DFT results

Q: What does r2SCAN+rVV10 give for tetragonal Hf2NbIn in P4/mmm?
A: The magnetic moment is 0.00 μB per formula unit.

Q: What does DFT-r2SCAN give for monoclinic V5Pt in C2/m?
A: The magnetic moment is 0.00 μB per formula unit.

Q: What does DFT-PBE give for orthorhombic SiO2 in Immm?
A: The magnetic moment is 0.00 μB per formula unit.

Task: estimate the optPBE-vdW result for Np2Rh2Sn in P4/mbm (remark: other calculations of this phase find no net moment).
Answer: magnetic moment 6.79 μB per formula unit

Q: What does r2SCAN+U+rVV10 give for monoclinic CsRb2MoCl8 in P2/m?
A: The magnetic moment is 2.00 μB per formula unit.

Task: estimate the DFT-r2SCAN result for tetragonal MgZrN2 in I4_1/amd.
Answer: magnetic moment 0.00 μB per formula unit

Q: What does r2SCAN+rVV10 give for monoclinic Rb2Sc2USe6 in C2/m?
A: The magnetic moment is 0.00 μB per formula unit.

Task: estimate the MS-B86bl result for tetragonal HgVC4N4S4 in I-4 (remark: another spin order may be lower).
Answer: magnetic moment 1.05 μB per formula unit

Task: estimate the rev-vdW-DF2 result for Ba2Cu3O4Br2 in I4/mmm (remark: the magnetic order is undecided).
Answer: magnetic moment 0.80 μB per formula unit

Q: What does AM05 give for cubic MoCr2Al in Fm-3m (remark: another spin order may be lower)?
A: The magnetic moment is 2.90 μB per formula unit.

Q: What does DFT-r2SCAN give for tetragonal Hg2NiF6 in P4_2/mnm (remark: another spin order may be lower)?
A: The magnetic moment is 2.00 μB per formula unit.

Task: estimate the DFT-r2SCAN result for cubic MnNi4Sb in F-43m.
Answer: magnetic moment 5.12 μB per formula unit

Q: What does DFT-r2SCAN give for tetragonal UPd2Ge2 in I4/mmm?
A: The magnetic moment is 0.00 μB per formula unit.

Task: estimate the DFT-r2SCAN result for monoclinic LiSbSiO5 in Cc.
Answer: magnetic moment 0.00 μB per formula unit

Q: What does SCAN+rVV10 give for rhombohedral BaVO3 in R-3m?
A: The magnetic moment is 1.0 μB per formula unit.

Task: estimate the HSEsol result for tetragonal UFeGa5 in I4/mmm (remark: another spin order may be lower).
Answer: magnetic moment 2.14 μB per formula unit